Computed values

- RbFeF₅ [Immm]: r2SCAN+U calculated density 3.68 g/cc
- Heusler LiAg₂Sn [Fm3̄m]: PET-MAD-S 1.6 (machine-learned potential) E_form -0.20 eV/atom
- NbMoSi₄ [F222], wavelength: 1550, thickness: 10: PBEsol C* 3, integrated solar absorptance A_sol of an optically flat surface 49 %, light transmittance τv of a layer of thickness 10 nm under daylight illumination 15 %, width of the spectral range with hyperbolic behavior 0.00 eV, 1550 nm reflectivity contrast between light polarizations 7 points
- Rb₂AgRhI₆ [P3̄m1]: r2SCAN+rVV10 (remark: without LO-TO splitting) highest Γ-point phonon frequency 195 1/cm
- Ba₂BiCoO₆ [I4/mmm], transition: Néel: PBE+U linear response paramagnetic Curie temperature θp from linear-response theory -450 K
- SrSbH [P4/nmm]: PBEsol E_form -0.58 eV/atom
- BiSbTe₃, silicon atom occupying an antimony lattice site in a sheet, under +0.8% of biaxial strain in its plane, 14.3% Si: PBEsol distance between the outermost atomic planes 7.368 Å, average distance from the dopant site to its 6 nearest neighbors 2.851 Å, change in the in-plane area per atom 0.000 %
- Tl4SiO4 [I-4]: r2SCAN total magnetic moment per atom 0.00 μB per atom
- Ca₂LuAgSe₄ [Cmmm]: r2SCAN, of the electrons alone, at long wavelengths birefringence 0.036, refraction index 2.525
- CsMn₂As₂ [I4/mmm]: r2SCAN calculated density 4.91 g/cc, cohesive energy 3.20 eV/atom, DOS at the Fermi level 0.646 per eV per atom
- SrGaN [P4/nmm]: r2SCAN total magnetic moment per atom 0.00 μB per atom
- GaBAs₂ [P4̄m2], +1% biaxial strain in the (001) plane: LDA calculated energy gap 0.38 eV
- TlYTe₂ [R3̄m], on the lattice of TlSbTe2: PBEsol avg. NN distance rNN 3.128 Å, mean Y-site bond distance (CN = 6) 3.061 Å
- CaLaCdPb [F-43m]: r2SCAN calculated density 6.88 g/cc, E_compound − E_competing phases 72 meV/atom, cohesive energy 3.05 eV/atom, DOS at the Fermi level 0.85 per eV per atom
- CsInBr₄ [Cmc2₁]: HSE06 calculated smallest valence-to-conduction band separation at the same k-point 3.26 eV
- In₂PAs [R3m]: PET-OMat-S (machine-learned potential) arithmetic mean of the Voigt and Reuss shear moduli 28.48 GPa, VRH Young's modulus 72.39 GPa, elastic tensor component C11 96.47 GPa, elastic tensor component C12 34.16 GPa, elastic tensor component C13 27.47 GPa, elastic tensor component C33 103.4 GPa